DFT results

We ran r2SCAN on GaCuPd2Sc4 [R-3m] and found that its bare plasma frequency ω_pl is 4.43 eV, its root-mean-square Fermi velocity is 4.82 ×10⁵ m/s, its ρ·λ is 12.6 ×10⁻¹⁶ Ω m², its smallest principal plasma frequency is 4.35 eV, its highest plasma frequency ω_p in any direction is 4.47 eV and its electrical resistivity times electron mean free path (ρ·λ) for transport along the best axis is 12.5 ×10⁻¹⁶ Ω m².
We ran r2SCAN on ZnFeY2 [P4/mmm] and found that its 450 nm reflectance is 41 %, its 550 nm reflectance is 37 %, its 633 nm reflectance is 41 % and its 650 nm reflectance is 42 %.
We ran r2SCAN + spin-orbit coupling on Ca2LaAgSe4 [P2/m] (remark: The undoped crystal's own electrons and holes change the coefficient by 10 μV/K or more up to 10¹⁸ per cm³ at 900 K, and the second set's often at heavier doping and lower temperature too. Those values hang on the gap, and on giving electrons and holes the same relaxation time. r2SCAN usually makes a gap too narrow. HSE06 gives these bands a gap of 1.75 eV) and found that its electrical conductivity per relaxation time σ/τ of the undoped material in its most conductive direction at 900 K is 0.0069 ×10¹⁸ per Ω m s, its undoped electrical conductivity over relaxation time along the second principal axis at 900 K is 0.0064 ×10¹⁸ per Ω m s and its undoped σ/τ along the least conducting axis at 900 K is 0.00034 ×10¹⁸ per Ω m s.
When Na2ThGeSe4 [P2/m] is calculated with r2SCAN+rVV10, the DOS effective mass m_d* of the conduction band is 1.3 m₀, the conduction-band effective DOS at room temperature is 3.9e+19 cm⁻³, the energy difference between the first and second conduction bands is 0.31 eV, the hole effective mass is 0.57 m₀, the hole density-of-states effective mass is 0.87 m₀ and the N_v at room temperature is 2e+19 cm⁻³.
When a (201)-oriented surface of InMg2AgSe4 [Cm] is calculated with r2SCAN+rVV10, the γ_surf is 0.58 J/m2.
We ran r2SCAN+U+rVV10 on NiBa2Cl6 [P2_1/c] and found that its magnetic moment per atom is 0.00 μ_B/atom.
When CuPtS2 [P-4m2] is calculated with r2SCAN+rVV10, the magnetic moment per atom is 0.00 μ_B/atom.
When Pm-3m TiRu(100) on P-3m1 CaMg2Bi2(10-11) is calculated with r2SCAN+rVV10 (remark: this method failed a lab check: work of separation), the work of separation W_sep is 2.00 J/m2.
We ran r2SCAN on Nb12PtAu3 [Pmmm] and found that its average atomic basin volume of niobium from Bader analysis is 15.9 Å^3, its average atomic basin volume of platinum from Bader analysis is 23.2 Å^3 and its average atomic basin volume of gold from Bader analysis is 22.7 Å^3.
We ran HSE06 + spin-orbit coupling on holes in Ag2MgP2S6 [C2/c] and found that its absolute Seebeck coefficient S(T = 900 K) at doping level N = 1e+18 cm⁻³ is 771 μV/K, its absolute Seebeck coefficient S(T = 900 K) at doping level N = 1e+19 cm⁻³ is 573 μV/K, its absolute Seebeck coefficient S(T = 900 K) at doping level N = 1e+20 cm⁻³ is 376 μV/K and its absolute Seebeck coefficient S(T = 900 K) at doping level N = 1e+21 cm⁻³ is 187 μV/K.
When NaClF6 [R-3m] is calculated with SCAN (remark: doubtful: it includes the strain energy of another functional's geometry), the E_form is -1.17 eV per atom.
When the vacancy-hydrogen pair (Vac_Ca–H_i) in fluorite CaF2 is calculated with HSE06 (remark: the host may rearrange around v_Ca–H_i(+1); shallow levels aren't counted), the highest stable charge state is 1 e.
We ran r2SCAN on Mg3CrN3 [P63/mmc] and found that its ΔE to next VB (same spin) is 0.00 eV.
We ran r2SCAN on Ti3Zr3N [Fd-3m] and found that its abs(C_Q) for N is 0.229 MHz and its highest ν_NQR(N) is 0.172 MHz.
When RbCdCl2Br [P4/mmm] is calculated with PBEsol, the volume per atom is 29.2 Å³ per atom.
When Pm-3m BaNbO3(100) on I4/m Ti4O5(001) is calculated with r2SCAN+rVV10, the work of separation W_sep is 3.21 J/m2, the closest atomic contact across the interface is 1.97 Å and the work function of the film minus that of the substrate is 0.46 eV.
When Zn12Rh5La2 [R-3m] is calculated with r2SCAN, the real dielectric function ε_1(633 nm) is -6.2 and the imaginary part of the relative permittivity at 633 nm is 18.
We ran r2SCAN on amorphous Pr0.5Zr0.5O1.07N0.46 on 4H-SiC (remark: a learned potential made the glass) and found that its density ρ of the insulating film is 5.71 g/cm³ and its insulator's high-frequency relative permittivity ε_∞ is 4.99.
We ran r2SCAN+D3(BJ) on a sheet of In2O (two layers, parallel, In over O) and found that its work function φ is 4.26 eV.
We ran r2SCAN on CrWB2 [I-4m2] and found that its volume per atom is 9.5 Å³ per atom.
When Ti4O5 [I4/m] (double counting: following, kelvin: 600) is calculated with r2SCAN+DMFT at 600 K, paramagnetic, the gap in the paramagnetic DMFT spectral function is 0.0 eV and the effective mass enhancement from dynamical mean-field theory is 1.46.
We ran r2SCAN+rVV10 on BaLaAgSe2S [Cmcm] and found that its CBM effective mass is 0.70 m₀.
When ZrScY2As4 [P2/m] is calculated with r2SCAN, the DOS at E_F is 0.23 per eV per atom.
When Al3Cu2PtZr3 [P-62m] is calculated with r2SCAN, the a-axis plasma energy is 2.0 eV and the c-axis plasma frequency is 3.5 eV.